Simulation summary

At the LDA level, tetragonal La1 Li1 O2 (space group P4/nmm) shows a unit cell volume of 111.3 Å³ and a number of atoms in the cell of 8.

At the r2SCAN level, tetragonal Ca1 Hf2 Mn1 Se6 (space group I4₁/amd) shows a unit cell volume of 2126 Å³ and a number of formula units Z of 8.

At the LDA level, cubic HfO2 (space group Fm-3m) shows a unit cell volume (Z = 4) of 124.7 Å³ and a volume per atom of 10.39 Å³.

At the r2SCAN+SOC level, trigonal Cu3 Ta2 Ti2 (space group P3m1) shows a unit cell volume (Z = 1) of 102.8 Å³.

According to r2SCAN+rVV10, CsLiBeCl4 (space group P21/m) has a unit cell volume (Z = 2) of 339.1 Å³ and a volume per atom of 24.22 Å³.

According to PBEsol, SbAuPdSn (space group P3m1) has a volume of the conventional unit cell of 85.18 Å³ and a number of atoms in the cell of 4.

At the PET-OMAD-S+D3(BJ) (machine-learned potential) level, Mg3Zn2O5 (space group R-3m) shows a cell volume (hexagonal axes, 30 atoms) of 278.7 Å³ and a volume per atom of 9.291 Å³.

At the r2SCAN level, orthorhombic As2 Co1 Ni4 (space group Pnnm) shows a cell volume V of 177.2 Å³ and a number of formula units Z of 2.

At the optB88-vdW level, LaIr2B2N (space group I4/mmm) shows a unit cell volume (Z = 2) of 157.1 Å³.

At the r2SCAN+U level, Na4FeSbO6 (space group C2) shows a unit-cell volume (24 atoms) of 274.1 Å³ and a volume per atom of 11.42 Å³.

At the HSE06 level, Nb2Ru3Co (space group R-3m) shows a unit cell volume (hexagonal axes, Z = 3) of 259.2 Å³.

According to r2SCAN+rVV10, orthorhombic Bi4 Li3 Mg1 Sn4 Y4 (space group Amm2) has a cell volume of 828.8 Å³ and a number of formula units Z of 2.

According to PET-OMat-S (machine-learned potential), cubic Ge1 N1 Y3 (space group Pm3̄m) has a volume of the unit cell (Z = 1) of 104.8 Å³.

According to r2SCAN+U, monoclinic NiB₂O₄ (nickel metaborate) (space group C2/c) has a unit cell volume of 214.8 Å³ and a number of formula units Z of 4.

At the r2SCAN level, cubic B1 Lu1 Ru3 (space group Pm3̄m) shows a cell volume V (Z = 1) of 71.40 Å³.

At the PBEsol level, Hf2TiTa2OsAu2 (space group Pmma) shows a volume of the conventional unit cell of 277.6 Å³ and a number of atoms in the cell of 16.